HSE06 + spin-orbit coupling run on hexagonal Pt2Si (P-62m), holes finished: thermopower S with 1e+18 carriers/cm³ at 900 K = 21 μV/K, thermopower S with 1e+19 carriers/cm³ at 900 K = 21 μV/K, thermopower S with 1e+20 carriers/cm³ at 900 K = 21 μV/K, thermopower S with 1e+21 carriers/cm³ at 900 K = 20 μV/K
r²SCAN with HSE06 band edges run on PtSnSe (Pca21), S on Se's site, in the growth that favours it most finished: formation energy E_f of the defect with charge 0 for a Fermi level at the top of the valence band = 0.14 eV
DFT (LDA) run on monoclinic Ba2V3O9 (P21), Y(V) defect (site 1 of 3), 1 out of 6 finished: total spin moment per cell = 0.001 Bohr magnetons, maximum local spin moment = 0.000 Bohr magnetons
hybrid DFT (HSE06) run on trigonal ScTiIrO6 (P-31c) finished: size of the largest magnetic moment inside any iridium atomic sphere = 0.88 Bohr magnetons, size of the largest magnetic moment inside any oxygen atomic sphere = 0.13 Bohr magnetons